r²SCAN predicts that CaAu2In2 (Pnma) has a Drude plasma frequency of 3.87 eV, an rms electron group velocity at E_F of 6.13 ×10⁵ m/s, an interconnect figure of merit ρλ of 21.5 ×10⁻¹⁶ Ω m², a lowest plasma frequency ω_p of 3.36 eV, a maximum plasma frequency of 4.71 eV and a ρ × λ (best axis) of 14.8 ×10⁻¹⁶ Ω m². r²SCAN predicts that Hf4C2BiS (P-6m2) has a Drude plasma frequency of 4.52 eV, an rms electron group velocity at E_F of 6.72 ×10⁵ m/s, an interconnect figure of merit ρλ of 17.1 ×10⁻¹⁶ Ω m², a lowest plasma frequency ω_p of 2.41 eV, a maximum plasma frequency of 5.27 eV and a ρ × λ (best axis) of 12.8 ×10⁻¹⁶ Ω m². r²SCAN predicts that ErMoC2 (Pnma) has a Drude plasma frequency of 3.34 eV, an rms electron group velocity at E_F of 4.07 ×10⁵ m/s, an interconnect figure of merit ρλ of 19.8 ×10⁻¹⁶ Ω m², a lowest plasma frequency ω_p of 2.76 eV, a maximum plasma frequency of 3.94 eV and a ρ × λ (best axis) of 15.4 ×10⁻¹⁶ Ω m². r²SCAN predicts that SrYGa2 (P4/mmm) has a Drude plasma frequency of 4.45 eV, an rms electron group velocity at E_F of 6.61 ×10⁵ m/s, an interconnect figure of merit ρλ of 17.4 ×10⁻¹⁶ Ω m², a lowest plasma frequency ω_p of 3.39 eV, a maximum plasma frequency of 4.90 eV and a ρ × λ (best axis) of 14.4 ×10⁻¹⁶ Ω m². r²SCAN predicts that Ag6Zn2Al3 (R-3m) has a Drude plasma frequency of 6.38 eV, an rms electron group velocity at E_F of 9.17 ×10⁵ m/s, an interconnect figure of merit ρλ of 12.0 ×10⁻¹⁶ Ω m², a lowest plasma frequency ω_p of 6.11 eV, a maximum plasma frequency of 6.51 eV and a ρ × λ (best axis) of 11.0 ×10⁻¹⁶ Ω m². r2SCAN+U gives FePtO2 (R-3m) a Drude plasma frequency of 4.21 eV, an rms electron group velocity at E_F of 8.87 ×10⁵ m/s, an interconnect figure of merit ρλ of 25.1 ×10⁻¹⁶ Ω m², a lowest plasma frequency ω_p of 0.54 eV, a maximum plasma frequency of 5.14 eV and a ρ × λ (best axis) of 16.9 ×10⁻¹⁶ Ω m². r²SCAN predicts that Ti2NiPdCu2Ga2 (P-4m2) has a Drude plasma frequency of 3.02 eV, an rms electron group velocity at E_F of 3.45 ×10⁵ m/s, an interconnect figure of merit ρλ of 19.2 ×10⁻¹⁶ Ω m², a lowest plasma frequency ω_p of 2.91 eV, a maximum plasma frequency of 3.07 eV and a ρ × λ (best axis) of 18.5 ×10⁻¹⁶ Ω m². r2SCAN+U gives Ca3Mn2Ir2O12 (P1) a Drude plasma frequency of 1.57 eV, an rms electron group velocity at E_F of 2.49 ×10⁵ m/s, an interconnect figure of merit ρλ of 53.8 ×10⁻¹⁶ Ω m², a lowest plasma frequency ω_p of 1.48 eV, a maximum plasma frequency of 1.69 eV and a ρ × λ (best axis) of 47.1 ×10⁻¹⁶ Ω m².